Computed values

crystal; space group; functional; result
orthorhombic Al3 Nb1 O7; Pnma; r2SCAN; "volume of the conventional unit cell 559.1 Å³; number of atoms in the cell 44; volume per atom 12.71 Å³"
cubic Cu1 Mg1 Y4; F-43m; r2SCAN; "volume of the conventional unit cell 2658 Å³; number of atoms in the cell 96; volume per atom 27.69 Å³"
tetragonal B1 Cs1 K2 N2; I4/mmm; r2SCAN+rVV10; "volume of the conventional unit cell 247.6 Å³; number of atoms in the cell 12"
LaRhGe3; I4mm; r2SCAN; "volume of the conventional unit cell 198.5 Å³; number of formula units Z 2"